{"formula": "Pb5Si8C", "sg": "No. 160", "xc": "r²SCAN", "volume of the unit cell (hexagonal axes) [Å³]": 965.6, "number of formula units Z": 3}
{"formula": "Pb2VO2(SeO3)2Cl", "sg": "P21", "xc": "vdW-DF2", "volume of the unit cell (28 atoms) [Å³]": 479.4}
{"formula": "ZrSi7C8", "sg": "P3m1", "xc": "GGA-PBE", "conventional cell volume (Z = 1) [Å³]": 179.2}
{"formula": "ThTe", "sg": "P63/mmc", "xc": "r²SCAN", "cell volume V [Å³]": 126.6, "number of formula units Z": 2}
{"formula": "ZrO2", "sg": "No. 61", "xc": "GGA-PBEsol", "unit-cell volume [Å³]": 316.6, "number of atoms in the cell": 24, "volume per atom [Å³]": 13.19}
{"formula": "NaCaCu2O4", "sg": "I4/mmm", "xc": "r²SCAN", "volume of the unit cell [Å³]": 179.4, "number of atoms in the cell": 16}
{"formula": "SnMgLi2", "sg": "No. 194", "xc": "GGA-PBE", "unit cell volume [Å³]": 175.5, "number of formula units Z": 2, "volume per atom [Å³]": 21.94}
{"formula": "Zn2GeO4", "sg": "No. 55", "xc": "r2SCAN+rVV10", "unit cell volume [Å³]": 136.1, "number of formula units Z": 2}
{"formula": "Sn2SrBaO4", "sg": "No. 25", "xc": "LDA", "volume of the conventional unit cell [Å³]": 167.9, "number of formula units Z": 1, "volume per atom [Å³]": 20.99}
{"formula": "MoTi2Ta2P5", "sg": "No. 187", "xc": "GGA-PBEsol", "unit-cell volume (10 atoms) [Å³]": 150.5}
{"formula": "Cu3NiSr2Si2", "sg": "No. 156", "xc": "r²SCAN", "unit cell volume [Å³]": 153.6, "number of atoms in the cell": 8, "volume per atom [Å³]": 19.20}
{"formula": "K2Si4O9", "sg": "P63/m", "xc": "r²SCAN", "conventional cell volume [Å³]": 361.2, "number of formula units Z": 2, "volume per atom [Å³]": 12.04}
{"formula": "SnTiPbSrO6", "sg": "No. 216", "xc": "r²SCAN", "unit cell volume (40 atoms) [Å³]": 510.1, "volume per atom [Å³]": 12.75}
{"formula": "Ag2FCl", "sg": "P4/mmm", "xc": "PBE+D3(BJ)", "volume of the conventional unit cell (4 atoms) [Å³]": 72.36}
{"formula": "ScGaN2", "sg": "P3m1", "xc": "AM05", "cell volume V [Å³]": 51.64, "number of formula units Z": 1, "volume per atom [Å³]": 12.91}
{"formula": "AlAg2Te3", "sg": "No. 9", "xc": "r2SCAN+rVV10", "cell volume (Z = 4) [Å³]": 727.9}
{"formula": "Ti6Ni7Ga16", "sg": "Fm-3m", "xc": "BEEF-vdW", "conventional cell volume [Å³]": 1706, "number of formula units Z": 4, "volume per atom [Å³]": 14.71}
{"formula": "VRuO3", "sg": "No. 161", "xc": "PET-OMat-S (machine-learned potential)", "unit cell volume (hexagonal axes) [Å³]": 314.4, "number of formula units Z": 6}
{"formula": "Al3InSb2As2", "sg": "No. 115", "xc": "PET-OMAD-S (machine-learned potential)", "unit cell volume [Å³]": 218.0, "number of atoms in the cell": 8}
{"formula": "TiCu2As2", "sg": "No. 164", "xc": "HSE", "unit cell volume [Å³]": 80.17, "number of formula units Z": 1}
{"formula": "CeIClF", "sg": "R3m", "xc": "r2SCAN+rVV10", "cell volume (hexagonal axes, 12 atoms) [Å³]": 322.8, "volume per atom [Å³]": 26.90}
{"formula": "Ti2RhAl5", "sg": "C2/m", "xc": "PET-OMat-S (machine-learned potential)", "cell volume V (Z = 2) [Å³]": 250.7}
{"formula": "CdAuCs2O", "sg": "No. 11", "xc": "r²SCAN", "unit cell volume (10 atoms) [Å³]": 314.7, "volume per atom [Å³]": 31.47}
{"formula": "BiCuEu", "sg": "No. 194", "xc": "r²SCAN", "unit cell volume (Z = 2) [Å³]": 156.3, "volume per atom [Å³]": 26.06}
{"formula": "Be4Ti2B2C3", "sg": "No. 166", "xc": "r2SCAN+rVV10", "unit cell volume (hexagonal axes, Z = 3) [Å³]": 259.4, "volume per atom [Å³]": 7.860}
{"formula": "ReP4", "sg": "Pbca", "xc": "r²SCAN", "cell volume (Z = 8) [Å³]": 630.0}
{"formula": "NiCoZr2GeSb", "sg": "No. 24", "xc": "r²SCAN", "unit cell volume [Å³]": 425.8, "number of atoms in the cell": 24}
{"formula": "NbCr5", "sg": "Cmmm", "xc": "mBEEF", "volume of the unit cell [Å³]": 145.6, "number of formula units Z": 2}
{"formula": "NaGe5", "sg": "No. 113", "xc": "GGA-PBEsol", "unit-cell volume (12 atoms) [Å³]": 245.0, "volume per atom [Å³]": 20.42}
{"formula": "NiRuSi2", "sg": "No. 31", "xc": "r²SCAN", "conventional cell volume (Z = 2) [Å³]": 101.9}
{"formula": "CuBiTeO6", "sg": "No. 13", "xc": "r2SCAN+U", "cell volume V [Å³]": 498.2, "number of atoms in the cell": 36, "volume per atom [Å³]": 13.84}
{"formula": "Ag2RbFrTeSe", "sg": "No. 12", "xc": "SG4", "cell volume V (Z = 4) [Å³]": 787.5, "volume per atom [Å³]": 32.81}